First-principles data

* ordered Ga₀.₅In₀.₅BAs₂ [P4/mmm]: GGA-PBEsol conventional cell volume (8 atoms) 136.3 Å³
* C₁₈H₃₀O₂₄Zn₃ [C2]: r²SCAN+rVV10 volume of the conventional unit cell (150 atoms) 1314 Å³, volume per atom 8.760 Å³
* ZrPdSi [P63mc]: r²SCAN unit cell volume 102.6 Å³, number of atoms in the cell 6, volume per atom 17.09 Å³
* ordered SnAs₀.₂₅P₀.₇₅ [Pm3̄m]: SevenNet-0 (machine-learned potential) volume of the unit cell (8 atoms) 179.1 Å³
* BaAg₆O₈Cl [Fm3̄m]: r²SCAN unit cell volume 1016 Å³, number of formula units Z 4
* Ag4TiSe4 [I-42m]: PET-OMAD-S+D3(BJ) (machine-learned potential) cell volume V (18 atoms) 409.8 Å³, volume per atom 22.77 Å³
* Sc4Ti2CO3N2 [P-3m1]: r²SCAN unit cell volume 128.0 Å³, number of formula units Z 1
* fct CoPt: MACE-MPA-0 (machine-learned potential) conventional cell volume 27.06 Å³, number of formula units Z 1
* HfN [F-43m]: PET-OMAD-S (machine-learned potential) unit cell volume (8 atoms) 115.0 Å³
* Pb₃ZrSn₂O₉ [Cm]: GGA-PBEsol cell volume V (Z = 2) 420.9 Å³
* Y2CoSiGe [C2/m]: GGA-PBE unit cell volume 386.8 Å³, number of formula units Z 4
* monazite-type strontium selenate: r²SCAN+rVV10 unit-cell volume 343.7 Å³, number of atoms in the cell 24
* Mg₃Zn₃STe₅ [P3m1]: r²SCAN cell volume V 349.9 Å³, number of atoms in the cell 12, volume per atom 29.16 Å³
* Ca₂Al₃O₆ [I4̄3m]: r²SCAN unit cell volume 725.6 Å³, number of formula units Z 4
* Ca₁₂Ga₈Al₃Si₁₂AsN₃₆ [P1]: r²SCAN unit cell volume 866.9 Å³, number of atoms in the cell 72, volume per atom 12.04 Å³
* CsMgAs [P4/nmm]: optB86b-vdW unit cell volume 181.4 Å³, number of formula units Z 2
* Zr₂NbO₆ [Immm]: GGA-PBE cell volume V 198.3 Å³, number of formula units Z 2
* SrCa [P4/mmm]: GGA-PBE volume of the conventional unit cell 97.46 Å³, number of atoms in the cell 2, volume per atom 48.73 Å³
* Ca4Sn2Te7Se [Pm]: r²SCAN cell volume V 451.4 Å³, number of formula units Z 1, volume per atom 32.24 Å³
* Ti3Zn [Pmm2]: GGA-PBEsol cell volume (4 atoms) 63.28 Å³
* Ba2TiRuO6 [Fm-3m]: GGA-PBE unit cell volume (40 atoms) 525.7 Å³
* Hg2CdTe3 [I4/mmm]: HSE06 volume of the conventional unit cell 336.9 Å³, number of atoms in the cell 12, volume per atom 28.08 Å³
* Ba₄O₃ [P4̄3m]: HSE06 unit cell volume 221.4 Å³, number of formula units Z 1
* Mo3W5N8 [C2/m]: TPSS unit-cell volume (32 atoms) 323.0 Å³
* SrMgPCl [P3m1]: MS2 unit cell volume 106.6 Å³, number of formula units Z 1, volume per atom 26.65 Å³
* tetragonal zirconium oxide: PET-OMAD-S+D3(BJ) (machine-learned potential) unit-cell volume (6 atoms) 65.16 Å³
* tetragonal Heusler MnRh₂Sb: SevenNet-0 (machine-learned potential) (remark: doubtful: it relaxed to a cell whose proportions differ from the given one's by over 8%) unit cell volume 125.6 Å³, number of formula units Z 2, volume per atom 15.70 Å³
* SrPtTeO₆ [P312]: r²SCAN unit cell volume 128.1 Å³, number of atoms in the cell 9, volume per atom 14.23 Å³
* ZrFePb₂O₆ [Fm3̄m]: GGA-PBEsol (remark: doubtful) volume of the conventional unit cell (40 atoms) 489.4 Å³
* MoN [P63/mmc]: SevenNet-l3i5 (machine-learned potential) unit-cell volume (Z = 4) 81.72 Å³
* AgCd₂AlS₄ [I4̄2m]: HSE06 cell volume (Z = 2) 375.2 Å³, volume per atom 23.45 Å³
* LaRh₂P₂ [I4/mmm]: r²SCAN cell volume (10 atoms) 178.0 Å³